CoSn$_{2}$ [#140] by BEEF-vdW -> unit cell volume 226.2 Å³, number of formula units Z 4
MgB [P63/mmc] by r2SCAN meta-GGA -> conventional cell volume (Z = 4) 101.0 Å³, volume per atom 12.63 Å³
CaPbFe$_{2}$O$_{6}$ [#155] by r²SCAN+rVV10 -> unit cell volume (hexagonal axes, 30 atoms) 327.9 Å³
BaIn$_{6}$Sn$_{2}$ [#123] by r²SCAN+SOC -> cell volume (Z = 1) 265.5 Å³
Y$_{2}$SiWO$_{8}$ [#82] by DFT (PBEsol) -> unit cell volume 275.3 Å³, number of atoms in the cell 24
SrLaAgSe$_{3}$ [#63] by SevenNet-0 (machine-learned potential) -> cell volume V (24 atoms) 673.3 Å³
Zn$_{2}$SnSiO$_{6}$ [#14] by r2SCAN meta-GGA -> unit-cell volume 192.2 Å³, number of formula units Z 2, volume per atom 9.612 Å³
YAg$_{3}$Se$_{3}$ [#148] by r²SCAN+rVV10 -> volume of the unit cell (hexagonal axes) 977.3 Å³, number of atoms in the cell 42
CsCuCl$_{3}$ [#147] by r²SCAN+rVV10 -> conventional cell volume 1226 Å³, number of formula units Z 6, volume per atom 40.85 Å³
CsPH$_{2}$ [#44] by SOGGA -> volume of the conventional unit cell (Z = 2) 201.0 Å³
SnGe$_{3}$O$_{8}$ [#21] by rigid-ion Morse (force field) -> volume of the conventional unit cell 262.5 Å³, number of formula units Z 2, volume per atom 10.94 Å³
TaNbP$_{2}$ [#7] by DFT (PBEsol) -> cell volume 124.0 Å³, number of atoms in the cell 8
LaPtAuGa$_{2}$ [#129] by PET-MAD-S 1.6 (machine-learned potential) -> conventional cell volume 202.2 Å³, number of atoms in the cell 10
TaCu$_{2}$Al [#123] by DFT (PBEsol) -> cell volume (4 atoms) 54.43 Å³, volume per atom 13.61 Å³
VSSe [#156] by DFT-LDA (remark: doubtful) -> volume of the conventional unit cell (6 atoms) 103.5 Å³, volume per atom 17.25 Å³
KAlS2 [C2] by DFT (PBEsol) -> cell volume 475.5 Å³, number of formula units Z 4, volume per atom 29.72 Å³
MnF$_{3}$ [#15] by r²SCAN+U -> unit cell volume (16 atoms) 202.4 Å³
CsCN [#160] by r2SCAN meta-GGA -> cell volume V (hexagonal axes, Z = 3) 228.4 Å³, volume per atom 25.37 Å³
pyroxene-type BiGaO$_{3}$ by r²SCAN+rVV10 -> volume of the conventional unit cell (20 atoms) 273.8 Å³
H3PO4 [P21/c] by r²SCAN+rVV10 -> cell volume (32 atoms) 302.1 Å³
WReS$_{4}$ [#164] by rev-vdW-DF2 -> cell volume V 213.1 Å³, number of atoms in the cell 12
NaScZr$_{2}$O$_{6}$ [#225] by MACE-MPA-0 (machine-learned potential) -> cell volume V (40 atoms) 569.2 Å³, volume per atom 14.23 Å³
Bi3O [P63/mcm] by HSE06 hybrid DFT -> volume of the conventional unit cell (8 atoms) 186.9 Å³
Er$_{3}$Mn$_{3}$Co$_{8}$B$_{4}$ [#191] by DFT (PBE) -> cell volume (18 atoms) 216.5 Å³